manganese oxide (MnO$_2$) [No. 60] by r²SCAN+U → max. AM spin splitting 0.28 eV, mean altermagnetic band splitting 0.053 eV, energy by which the lowest altermagnetic ordering is favored over its best non-AM competitor 0.0 meV per magnetic atom
Co(NO$_3$)$_2$·2H$_2$O [No. 14] by r²SCAN+U+rVV10 → max. AM spin splitting 0.08 eV, mean altermagnetic band splitting 0.013 eV, energy by which the lowest altermagnetic ordering is favored over its best non-AM competitor 0.0 meV per magnetic atom
SrPrTc2O5N [I222] by r2SCAN → max. AM spin splitting 0.16 eV, mean altermagnetic band splitting 0.047 eV, energy by which the lowest altermagnetic ordering is favored over its best non-AM competitor 25.6 meV per magnetic atom